AgIr2F11 in #140 / r2SCAN / ratio of bulk modulus to shear modulus: 3.09 / v_l: 2.91 km/s / transverse acoustic velocity: 1.39 km/s / Debye sound velocity v_D: 1.56 km/s / T_D: 188 K / minimum lattice thermal conductivity κ_min: 0.52 W m-1 K-1
MgAlSiP3 in Cm / r2SCAN / formation enthalpy: -0.56 eV atom⁻¹
InSn3Se4 in #123 / r²SCAN+rVV10 / average interband ε₂ between 800 and 2500 nm: 23
vanadium dioxide fluoride (VO2F) in #144 / r2SCAN / Bader partial charge averaged over V sites: 2.39 e / Bader partial charge averaged over O sites: -0.86 e / Bader partial charge averaged over F sites: -0.68 e
V4MoCr3 in #47 / r2SCAN / μ_0M: 0.20 T / Fermi-level spin polarization: -28 %
InCu in P63/mmc / HSE06 / minimum optical phonon frequency ω_min at the Γ point (imaginary modes negative): 91.86 1/cm
K5AuO2I2 in #55 / HSE06 / theoretical E_g^dir: 3.45 eV / theoretical band gap with SOC: 3.36 eV / theoretical lowest direct energy gap with spin–orbit effects: 3.39 eV
Sr3O(CO4) in #140, CB electrons / HSE06+SOC / thermoelectric power at 900 K and a carrier density of 1e+18 cm⁻³: -804 μV K⁻¹ / thermoelectric power at 900 K and a carrier density of 1e+19 cm⁻³: -605 μV K⁻¹ / thermoelectric power at 900 K and a carrier density of 1e+20 cm⁻³: -406 μV K⁻¹ / thermoelectric power at 900 K and a carrier density of 1e+21 cm⁻³: -205 μV K⁻¹
Zr2Se2S in #71 / r2SCAN / electron occupation of the 4d subshell per zirconium atom: 2.9 / electron occupation of the 4p subshell per selenium atom: 4.5 / centre of gravity of the occupied Se 4p states with respect to the Fermi energy: -4.17 eV / electron occupation of the 3p subshell per sulfur atom: 4.6 / centre of gravity of the occupied S 3p states with respect to the Fermi energy: -4.88 eV
LaNiSn3 in #65 / r2SCAN / B_0: 78 GPa
TiCuGa in #63 / r2SCAN / electron occupation of the 4p subshell per gallium atom: 2.7 / centre of gravity of the occupied Ga 4p states with respect to the Fermi energy: -3.36 eV
La2FeN3 in #15 / HSE06 / theoretical E_g: 1.52 eV
Sc6Zn5In in #71 / r2SCAN / bare Drude plasma energy: 3.39 eV / minimum Drude plasma frequency over polarization directions: 3.17 eV / energy of the lowest plasmon mode: 13.60 eV / solar absorptance α_s (opaque): 48 % / T_vis of a 10 nm film: 28 % / hyperbolic bandwidth: 0.00 eV
AgAu7In2Bi2 in #12 / r2SCAN / hyperbolic bandwidth: 0.00 eV / average interband ε₂ between 800 and 2500 nm: 65
MgScGaO4 in #74, Li on the Mg site / r²SCAN with HSE06 band edges (remark: further charges may be stable) / zero-phonon line for electron capture in charge state 0: 3.43 eV / reorganization energy for electron capture by the q = 0 defect: 1.22 eV / average phonon energy ⟨ħω⟩ for electron trapping at a defect of charge 0: 56 meV / HR factor S, lower limit (e⁻ capture, charge state 0): 21.8 / classical CC-diagram barrier to nonradiative electron trapping by a defect of charge 0: 1.00 eV / luminescence peak if a centre of charge 0 captures an electron radiatively: 2.21 eV
ScBiO3 in Cc, -1.5% biaxial strain in the (100) plane / PET-OMat-S (machine-learned potential) / strain energy: 3.427 meV atom⁻¹ / mean in-plane stress σ_∥ (positive = tensile): -2.689 GPa